MoEuO4 (I41/a, no. 88) by r2SCAN => net magnetisation 7.00 μB per formula unit
Ga5Mn2 (P4/mbm, no. 127) by r2SCAN (remark: the magnetic order is undecided) => net magnetisation 5.13 μB per formula unit
Sn3AuLa5 (P63/mcm, no. 193) by r2SCAN => net magnetisation 1.9 μB per formula unit
C14 Os2La by BEEF-vdW => net magnetisation 0.00 μB per formula unit